hexagonal KLiWO₄ (P6₃) was studied in r2SCAN+rVV10, where its M_tot per f.u. equals 0.00 μ_B.
monoclinic BaVI₄ (P2/m) was studied in BEEF-vdW (remark: another spin order may be lower), where its M_tot per f.u. equals 3.0 μ_B.
Within r2SCAN meta-GGA, cubic Fe₇Ni (Im3̄m) is found to have a M_tot per f.u. of 19.65 μ_B.
orthorhombic ScNiAl₂ (Cmcm) was studied in r2SCAN+rVV10, where its M_tot per f.u. equals 0.00 μ_B.
Within DFT (PBE), orthorhombic FeGaGe (Fddd) is found to have a M_tot per f.u. of 1.22 μ_B.
Within r2SCAN meta-GGA, orthorhombic NiSeS (Pmn2₁) is found to have a M_tot per f.u. of 0.00 μ_B.
Within r2SCAN+U, orthorhombic Li₂Mn₃SnO₈ (Cmc2₁) is found to have a M_tot per f.u. of 3.00 μ_B.
orthorhombic La₂BiO₂ (Cmcm) was studied in r2SCAN+rVV10, where its M_tot per f.u. equals 0.00 μ_B.
Within DFT-LDA, cubic VGaF₃ (Pm3̄m) is found to have a M_tot per f.u. of 0.00 μ_B.
Within DFT (PBEsol), monoclinic Ni₁₂B₃P (Pm) is found to have a M_tot per f.u. of 0.00 μ_B.
orthorhombic Ba₂Ge₃Si (Imm2) was studied in r2SCAN+rVV10, where its M_tot per f.u. equals 0.00 μ_B.
Ti3Pt3Sn2Si (P3m1) was studied in r2SCAN meta-GGA, where its M_tot per f.u. equals 0.00 μ_B.
Within HSEsol, tetragonal NiAlS₂ (I4̄2d) (remark: another spin order may be lower) is found to have a M_tot per f.u. of 1.0 μ_B.
tetragonal MgHgCd₂Se₄ (I4̄2m) was studied in r2SCAN+rVV10, where its M_tot per f.u. equals 0.00 μ_B.
cubic V₄Ni₂C (Fd3̄m) was studied in r2SCAN meta-GGA (remark: the magnetic order is undecided), where its M_tot per f.u. equals 0.00 μ_B.
Within DFT (PBE), transjordanite (Ni₂P) is found to have a M_tot per f.u. of 0.00 μ_B.
Within r2SCAN meta-GGA, MgSO4 (I-4) is found to have a M_tot per f.u. of 0.00 μ_B.
Within r2SCAN meta-GGA, hexagonal YNi₃Sn₂ (P6̄2m) is found to have a M_tot per f.u. of 0.00 μ_B.
Within r2SCAN meta-GGA, cubic TiRu₃ (Pm3̄m) is found to have a M_tot per f.u. of 0.00 μ_B.
VMoO5 (P4/n) was studied in r2SCAN meta-GGA, where its M_tot per f.u. equals 0.00 μ_B.
hexagonal CeAuSi (P6₃mc) was studied in DFT (PBEsol) (remark: another spin order may be lower), where its M_tot per f.u. equals 0.84 μ_B.
Within r2SCAN meta-GGA, tetragonal BaS₃ (P4̄2₁m) is found to have a M_tot per f.u. of 0.00 μ_B.
orthorhombic Rh₆CuGa₅ (Cmmm) was studied in r2SCAN meta-GGA, where its M_tot per f.u. equals 0.00 μ_B.
Within r2SCAN+rVV10, monoclinic Ca₂FeSbO₆ (P2₁/m) (remark: not the ground state) is found to have a M_tot per f.u. of 5.0 μ_B.
Within r2SCAN meta-GGA, defect chalcopyrite HgGa2Te4 (I-4) is found to have a M_tot per f.u. of 0.00 μ_B.
Within r2SCAN meta-GGA, Lu3Ir2Ge3 (Cmcm) is found to have a M_tot per f.u. of 0.00 μ_B.
rhombohedral Ti₄Sn₂C₃ (R3̄m) was studied in r2SCAN meta-GGA, where its M_tot per f.u. equals 0.00 μ_B.
hexagonal Ni₇Sn (P6̄m2) was studied in PBEsol+SOC, where its M_tot per f.u. equals 2.30 μ_B.
Within r2SCAN meta-GGA, CuZnSb (F-43m) is found to have a M_tot per f.u. of 0.00 μ_B.
orthorhombic CuCrO₄ (Cmcm) was studied in r2SCAN+U, where its M_tot per f.u. equals 0.00 μ_B.
Within r2SCAN meta-GGA, Al3AsS3 (Cm) is found to have a M_tot per f.u. of 0.00 μ_B.
Within r2SCANh, RbNaGe2O5 (P21/c) is found to have a M_tot per f.u. of 0.00 μ_B.